Calculated properties

When HgZn<sub>3</sub>S<sub>3</sub>Te [R3m, no. 160] ([1-100] axis strained uniaxially by -1.6%) is calculated with r²SCAN, the lattice constant c is 40.34 Å, the density is 5.637 g/cm³, the mean distance to the nearest neighbour is 2.405 Å, the shortest distance from Hg to its first shell of neighbours is 2.498 Å and the mean transverse strain is 0.430 %.
When CsLiHgF<sub>6</sub> [P3m1, no. 156] is calculated with r²SCAN (remark: doubtful: two programs disagree under PBEsol), the lattice constant c is 5.753 Å.
We ran r²SCAN on NbAg<sub>3</sub> [P4/nmm, no. 129] (remark: doubtful: two programs disagree under PBEsol) and found that its lattice constant c is 12.12 Å and its mean distance from the Ag site to its 10 nearest neighbours is 2.889 Å.